Calculated properties

Crystal  Symmetry  Theory  Result
Ag2CdSiSe3S  Cm  ensemble Monte Carlo (on r2SCAN's valleys corrected by HSE06)  electron velocity roll-off from the peak field E_p to 2E_p 29 %; electron peak velocity v_peak 1.68 10⁷ cm/s; applied field needed to bring electrons to 90% of their highest drift velocity 25 kV/cm; Monte Carlo electron mobility along the field 680 cm²/(V s); threshold field E_th for peak electron velocity 34 kV/cm; electron ⟨E⟩ at 100 kV/cm 0.830 eV
wurtzite-stannite ZnCu2GeS4  Pmn21  ensemble Monte Carlo (on r2SCAN's valleys corrected by HSE06)  electron velocity roll-off from the peak field E_p to 2E_p 18 %; electron peak velocity v_peak 1.39 10⁷ cm/s; applied field needed to bring electrons to 90% of their highest drift velocity 28 kV/cm; Monte Carlo electron mobility along the field 730 cm²/(V s); electron ⟨E⟩ at 100 kV/cm 0.343 eV; electron ⟨v⟩ over the first 50 nm travelled at F = 100 kV/cm 1.97 10⁷ cm/s